[r2SCAN] NaLa(O2)2 (I-42d): magnetic moment per formula unit = 0.00 μB